Simulation summary

Compound & Space group & Theory & Result \\
\hline
tetragonal RbAt$_{2}$F & P4/mmm & r2SCAN+rVV10 & mean atoms-in-molecules (AIM) basin volume for Rb 28.7 Å³; mean atoms-in-molecules (AIM) basin volume for At 49.5 Å³; mean atoms-in-molecules (AIM) basin volume for F 16.6 Å³ \\
monoclinic Ba$_{4}$InIr$_{3}$O$_{12}$ & C2/m & r2SCAN meta-GGA & mean atoms-in-molecules (AIM) basin volume for Ba 22.4 Å³; mean atoms-in-molecules (AIM) basin volume for In 10.8 Å³; mean atoms-in-molecules (AIM) basin volume for Ir 11.5 Å³; mean atoms-in-molecules (AIM) basin volume for O 12.6 Å³ \\
rhombohedral SrCoO$_{3}$ & R$\bar{3}$m & r2SCAN+U & mean atoms-in-molecules (AIM) basin volume for Sr 14.9 Å³; mean atoms-in-molecules (AIM) basin volume for Co 6.8 Å³; mean atoms-in-molecules (AIM) basin volume for O 11.5 Å³ \\
C12H32Au2Cl8N2O6 & P-1 & r2SCAN+rVV10 & mean atoms-in-molecules (AIM) basin volume for N 10.4 Å³; mean atoms-in-molecules (AIM) basin volume for H 5.3 Å³; mean atoms-in-molecules (AIM) basin volume for Au 21.2 Å³; mean atoms-in-molecules (AIM) basin volume for C 7.4 Å³; mean atoms-in-molecules (AIM) basin volume for O 14.8 Å³; mean atoms-in-molecules (AIM) basin volume for Cl 30.7 Å³ \\
orthorhombic Sr$_{2}$Pt$_{3}$Au$_{4}$ & Fmmm & r2SCAN meta-GGA & mean atoms-in-molecules (AIM) basin volume for Sr 16.5 Å³; mean atoms-in-molecules (AIM) basin volume for Pt 19.7 Å³; mean atoms-in-molecules (AIM) basin volume for Au 22.3 Å³ \\
RbCuMn2Cl8 & P-3 & r2SCAN+U+rVV10 & mean atoms-in-molecules (AIM) basin volume for Rb 27.6 Å³; mean atoms-in-molecules (AIM) basin volume for Cu 9.6 Å³; mean atoms-in-molecules (AIM) basin volume for Mn 13.2 Å³; mean atoms-in-molecules (AIM) basin volume for Cl 28.6 Å³ \\
C2H8N2O3Pt & P212121 & r2SCAN+rVV10 & mean atoms-in-molecules (AIM) basin volume for N 13.4 Å³; mean atoms-in-molecules (AIM) basin volume for H 3.8 Å³; mean atoms-in-molecules (AIM) basin volume for Pt 23.6 Å³; mean atoms-in-molecules (AIM) basin volume for C 6.3 Å³; mean atoms-in-molecules (AIM) basin volume for O 14.8 Å³ \\
tetragonal BiFeO$_{4}$ & I4$_{1}$md & r2SCAN+U & mean atoms-in-molecules (AIM) basin volume for Bi 12.6 Å³; mean atoms-in-molecules (AIM) basin volume for Fe 7.8 Å³; mean atoms-in-molecules (AIM) basin volume for O 13.1 Å³ \\
tetragonal LaMnCuP$_{2}$ & I$\bar{4}$m2 & r2SCAN meta-GGA & mean atoms-in-molecules (AIM) basin volume for La 21.7 Å³; mean atoms-in-molecules (AIM) basin volume for Mn 11.6 Å³; mean atoms-in-molecules (AIM) basin volume for Cu 12.7 Å³; mean atoms-in-molecules (AIM) basin volume for P 21.9 Å³ \\
orthorhombic PtZn$_{2}$ & Cmcm & r2SCAN meta-GGA & mean atoms-in-molecules (AIM) basin volume for Pt 19.4 Å³; mean atoms-in-molecules (AIM) basin volume for Zn 11.4 Å³ \\
tetragonal MgHfAu$_{2}$ & P4/mmm & r2SCAN meta-GGA & mean atoms-in-molecules (AIM) basin volume for Mg 5.8 Å³; mean atoms-in-molecules (AIM) basin volume for Hf 14.2 Å³; mean atoms-in-molecules (AIM) basin volume for Au 26.9 Å³ \\
orthorhombic Li$_{13}$Cd$_{3}$ & Amm2 & r2SCAN meta-GGA & mean atoms-in-molecules (AIM) basin volume for Li 4.5 Å³; mean atoms-in-molecules (AIM) basin volume for Cd 76.2 Å³ \\
orthorhombic CoZnSn & Cmcm & r2SCAN meta-GGA & mean atoms-in-molecules (AIM) basin volume for Co 13.5 Å³; mean atoms-in-molecules (AIM) basin volume for Zn 12.7 Å³; mean atoms-in-molecules (AIM) basin volume for Sn 19.8 Å³ \\
orthorhombic Ca$_{2}$Fe$_{2}$O$_{5}$ & Fmmm & r2SCAN+U & mean atoms-in-molecules (AIM) basin volume for Ca 11.7 Å³; mean atoms-in-molecules (AIM) basin volume for Fe 8.7 Å³; mean atoms-in-molecules (AIM) basin volume for O 14.4 Å³ \\
SrLaNi2P2 (strontium lanthanum nickel phosphide) & P-3m1 & r2SCAN meta-GGA & mean atoms-in-molecules (AIM) basin volume for Sr 18.3 Å³; mean atoms-in-molecules (AIM) basin volume for La 20.6 Å³; mean atoms-in-molecules (AIM) basin volume for Ni 16.0 Å³; mean atoms-in-molecules (AIM) basin volume for P 23.1 Å³ \\
BaAg7F12 & Im-3 & r2SCAN meta-GGA & mean atoms-in-molecules (AIM) basin volume for Ag 18.0 Å³; mean atoms-in-molecules (AIM) basin volume for Ba 22.4 Å³; mean atoms-in-molecules (AIM) basin volume for F 13.3 Å³ \\
monoclinic AgInO(SeO$_{4}$) & C2/c & r2SCAN meta-GGA & mean atoms-in-molecules (AIM) basin volume for Ag 19.3 Å³; mean atoms-in-molecules (AIM) basin volume for In 12.2 Å³; mean atoms-in-molecules (AIM) basin volume for Se 8.3 Å³; mean atoms-in-molecules (AIM) basin volume for O 14.5 Å³ \\
orthorhombic ErRhGe & Pnma & r2SCAN meta-GGA & mean atoms-in-molecules (AIM) basin volume for Er 15.3 Å³; mean atoms-in-molecules (AIM) basin volume for Rh 20.8 Å³; mean atoms-in-molecules (AIM) basin volume for Ge 18.5 Å³ \\
rhombohedral Mg$_{2}$InNbO$_{6}$ & R3 & r2SCAN meta-GGA & mean atoms-in-molecules (AIM) basin volume for Mg 4.7 Å³; mean atoms-in-molecules (AIM) basin volume for In 11.8 Å³; mean atoms-in-molecules (AIM) basin volume for Nb 9.1 Å³; mean atoms-in-molecules (AIM) basin volume for O 13.6 Å³ \\
tetragonal La$_{2}$MnPd$_{3}$P$_{4}$ & P$\bar{4}$m2 & r2SCAN meta-GGA & mean atoms-in-molecules (AIM) basin volume for La 20.8 Å³; mean atoms-in-molecules (AIM) basin volume for Mn 12.8 Å³; mean atoms-in-molecules (AIM) basin volume for Pd 17.6 Å³; mean atoms-in-molecules (AIM) basin volume for P 18.6 Å³ \\
orthorhombic Ni$_{8}$ZnSn$_{2}$ & Immm & r2SCAN meta-GGA & mean atoms-in-molecules (AIM) basin volume for Ni 12.0 Å³; mean atoms-in-molecules (AIM) basin volume for Zn 10.6 Å³; mean atoms-in-molecules (AIM) basin volume for Sn 17.0 Å³ \\
tetragonal TiMn$_{2}$Co$_{5}$ & I4/mmm & r2SCAN meta-GGA & mean atoms-in-molecules (AIM) basin volume for Ti 9.1 Å³; mean atoms-in-molecules (AIM) basin volume for Mn 11.2 Å³; mean atoms-in-molecules (AIM) basin volume for Co 12.9 Å³ \\
tetragonal Rb$_{2}$CuHgCl$_{6}$ & I4/mmm & r2SCAN+U+rVV10 & mean atoms-in-molecules (AIM) basin volume for Rb 29.0 Å³; mean atoms-in-molecules (AIM) basin volume for Cu 10.7 Å³; mean atoms-in-molecules (AIM) basin volume for Hg 19.6 Å³; mean atoms-in-molecules (AIM) basin volume for Cl 29.9 Å³ \\
Sr2CePaO6 & P21/c & r2SCAN meta-GGA & mean atoms-in-molecules (AIM) basin volume for Sr 17.4 Å³; mean atoms-in-molecules (AIM) basin volume for Ce 17.9 Å³; mean atoms-in-molecules (AIM) basin volume for Pa 15.7 Å³; mean atoms-in-molecules (AIM) basin volume for O 15.9 Å³ \\